Calculated properties

amorphous Mo70B30 / r2SCAN (remark: a learned potential made the glass) / harmonic heat capacity (500 K) 0.329 J/(g K) / harmonic heat capacity (600 K) 0.336 J/(g K)
amorphous Ta51Cu27N22 / r2SCAN (remark: a learned potential made the glass) / harmonic heat capacity (100 K) 0.125 J/(g K) / harmonic heat capacity (150 K) 0.156 J/(g K) / harmonic heat capacity (200 K) 0.174 J/(g K) / harmonic heat capacity (250 K) 0.187 J/(g K) / harmonic heat capacity (300 K) 0.195 J/(g K) / harmonic heat capacity (400 K) 0.205 J/(g K)
amorphous Zr66Hf34 oxide / r2SCAN+rVV10 (remark: a learned potential made the glass) / harmonic heat capacity (500 K) 0.438 J/(g K) / harmonic heat capacity (600 K) 0.452 J/(g K)
a-B46H27N27 (2.363 g/cc) / r2SCAN+rVV10 (remark: a learned potential made the glass; the glass is under strong stress) / harmonic heat capacity (500 K) 1.63 J/(g K) / harmonic heat capacity (600 K) 1.84 J/(g K)
amorphous 56.5BaO–30.5HfO2–13Ta2O5 (mol%) / r2SCAN+rVV10 (remark: a learned potential made the glass) / harmonic heat capacity (500 K) 0.323 J/(g K) / harmonic heat capacity (600 K) 0.332 J/(g K)
a-Al0.68Si0.32O0.992N0.446 / r2SCAN+rVV10 (remark: a learned potential made the glass) / harmonic heat capacity (100 K) 0.207 J/(g K) / harmonic heat capacity (150 K) 0.374 J/(g K) / harmonic heat capacity (200 K) 0.524 J/(g K) / harmonic heat capacity (250 K) 0.651 J/(g K) / harmonic heat capacity (300 K) 0.754 J/(g K) / harmonic heat capacity (400 K) 0.902 J/(g K)
Cu58Mo42 amorphous alloy / r2SCAN (remark: a learned potential made the glass; the alloy has partly unmixed; some cells are partly ordered) / harmonic heat capacity (500 K) 0.316 J/(g K) / harmonic heat capacity (600 K) 0.318 J/(g K)
a-Si25Sb7Te68 / r2SCAN+rVV10 (remark: a learned potential made the glass) / harmonic heat capacity (100 K) 0.171 J/(g K) / harmonic heat capacity (150 K) 0.198 J/(g K) / harmonic heat capacity (200 K) 0.214 J/(g K) / harmonic heat capacity (250 K) 0.223 J/(g K) / harmonic heat capacity (300 K) 0.229 J/(g K) / harmonic heat capacity (400 K) 0.235 J/(g K)